KCa4(BO3)3 [Ama2]; DFT (r2SCAN); most intense Raman peak: 937 cm^-1; area percentage of the strongest Raman peak: 25; scattering efficiency per unit path length and solid angle of the strongest Raman peak: 19 ×10⁻⁹ per cm per sr; summed Raman efficiency ΣS_i (all peaks): 75 ×10⁻⁹ per cm per sr; average electronic dielectric constant: 2.99
Cu4Al, film with its surfaces parallel to the (110) planes, ~12 Å thick ({210} of the parent cubic lattice); HISS; work function φ: 4.2 eV
K2Co(CO3)2·4H2O [P2_1/c]; r2SCAN+U+rVV10; μ_Co: 2.64 Bohr magnetons
TaNiRuPd [Pmmm]; DFT (r2SCAN); magnetisation μ0M: 0.12 T; spin polarisation P(EF): -50 %
skutterudite iridium triphosphide [Im-3], substitutional sulfur on the phosphorus site, at the chemical potential limit most favorable to the defect; r2SCAN with HSE06 band edges; formation energy for EF in the middle of the band gap: 0.95 eV
CaAgScS3 [P2_1/m], calcium monovacancy, at the chemical potential limit most favorable to the defect; r2SCAN with HSE06 band edges (remark: further charges may be stable); formation energy for EF in the middle of the band gap: -0.12 eV
CaRu2BGe2 [P4/mmm]; DFT (PBEsol); DOS within ~0.2 eV of EF: 0.361 states/eV per atom; isotropic shear modulus μ (Hill approximation): 85.96 GPa; Young's modulus (Voigt–Reuss–Hill average): 216.1 GPa; C11: 352.9 GPa; C12: 92.56 GPa; C13: 56.10 GPa
C10H9CdNO8 [P-1]; r2SCAN+rVV10; electron occupation of the 2p subshell per nitrogen atom: 2.9; band center ε_2p − E_VBM of occupied N states: -6.21 eV; electron occupation of the 1s subshell per hydrogen atom: 0.6; band center ε_1s − E_VBM of occupied H states: -5.84 eV; electron occupation of the 4d subshell per cadmium atom: 10; band center ε_4d − E_VBM of occupied Cd states: -5.79 eV